Simulation summary

| crystal | symmetry | functional | result |
|---|---|---|---|
| KClF₆ | R3̄ | DFT (PBEsol) | unit-cell volume (hexagonal axes) 349.5 Å³; number of atoms in the cell 24 |
| GaAl₄Sb₃As₂ | R3m | DFT (PBEsol) | volume of the unit cell (hexagonal axes) 797.8 Å³; number of formula units Z 3 |
| Nb₂Rh | I4/mcm | r2SCAN+SOC | cell volume (Z = 4) 205.1 Å³ |
| La2AgAl7 | P4mm | r2SCAN meta-GGA | conventional cell volume 211.4 Å³; number of atoms in the cell 10; volume per atom 21.14 Å³ |
| Ta₂W₃ | R3̄m | r2SCAN meta-GGA | unit-cell volume (hexagonal axes, 15 atoms) 249.4 Å³ |
| GeAs₂Te₄ | R3̄m | r2SCAN+D4 | cell volume V (hexagonal axes, 21 atoms) 579.6 Å³ |
| B₄P₂AsSb | P4̄m2 | PET-OMAD-S (machine-learned potential) | unit cell volume (8 atoms) 107.6 Å³ |
| Mg₄CdS₅ | R3m | DFT (PBE) | unit cell volume (hexagonal axes) 709.4 Å³; number of formula units Z 3 |
| Ta2MoVC4 | C2/m | DFT (PBEsol) | volume of the conventional unit cell 164.2 Å³; number of formula units Z 2; volume per atom 10.26 Å³ |
| W₃GaAl₃Ge₂ | C2 | r2SCAN meta-GGA | unit cell volume 269.3 Å³; number of formula units Z 2 |
| Zn3AsTe2 | Cmc21 | r2SCAN meta-GGA | cell volume V 627.4 Å³; number of formula units Z 4; volume per atom 26.14 Å³ |
| C₁₆H₁₆HgN₂O₈S₂ | P1̄ | r2SCAN+rVV10 | volume of the conventional unit cell (45 atoms) 453.6 Å³ |